La2PdCuAs2O2 in P-4m2, no. 115 | r2SCAN | La 5d PDOS at EF (states/eV/La atom) 0.13 | La 4f PDOS at EF (states/eV/La atom) 0.055 | Pd 4d PDOS at EF (states/eV/Pd atom) 0.48 | Cu 3d PDOS at EF (states/eV/Cu atom) 0.27 | As 4s PDOS at EF (states/eV/As atom) 0.016 | As 4p PDOS at EF (states/eV/As atom) 0.74
SrScRh6B4 in Pmmm, no. 47 | r2SCAN | Sr 4d PDOS at EF (states/eV/Sr atom) 0.27 | Sc 3d PDOS at EF (states/eV/Sc atom) 0.75 | Rh 4d PDOS at EF (states/eV/Rh atom) 0.25 | B 2p PDOS at EF (states/eV/B atom) 0.13
LaCuGa in P-6m2, no. 187 | r2SCAN | La 5d PDOS at EF (states/eV/La atom) 0.74 | La 4f PDOS at EF (states/eV/La atom) 0.077 | Cu 3d PDOS at EF (states/eV/Cu atom) 0.084 | Ga 4s PDOS at EF (states/eV/Ga atom) 0.014 | Ga 4p PDOS at EF (states/eV/Ga atom) 0.50
HfTi4Rh5 in P4/mmm | r2SCAN | Hf 5d PDOS at EF (states/eV/Hf atom) 0.98 | Ti 3d PDOS at EF (states/eV/Ti atom) 1.36 | Rh 4d PDOS at EF (states/eV/Rh atom) 0.71